{"compound": "InAl2PAs2", "space_group": "I-4m2", "method": "TM", "conventional cell volume (Z = 2) [Å³]": 280.7}
{"compound": "S3Zr", "space_group": "P2_1/m", "method": "revPBE+D3", "unit-cell volume (Z = 2) [Å³]": 156.5, "volume per atom [Å³]": 19.56}
{"compound": "MnPtRu2", "space_group": "Pmmm", "method": "PBEsol", "unit cell volume (4 atoms) [Å³]": 52.58}
{"compound": "MoP", "space_group": "P-6m2", "method": "LDA", "unit cell volume (Z = 1) [Å³]": 27.93}
{"compound": "Ba3Ge2Pb2", "space_group": "Immm", "method": "PBEsol", "volume of the conventional unit cell (14 atoms) [Å³]": 487.2}
{"compound": "Ga4InP4Sb", "space_group": "Imm2", "method": "GFN1-xTB (tight binding)", "volume of the conventional unit cell [Å³]": 479.2, "number of formula units Z": 2, "volume per atom [Å³]": 23.96}
{"compound": "MoN2Nb", "space_group": "P6_3/mmc", "method": "PET-OMat-S (machine-learned potential)", "conventional cell volume (Z = 2) [Å³]": 84.53, "volume per atom [Å³]": 10.57}
{"compound": "Ag2Al3Lu3Pd", "space_group": "P-62m", "method": "r2SCAN", "unit cell volume (Z = 1) [Å³]": 178.2, "volume per atom [Å³]": 19.80}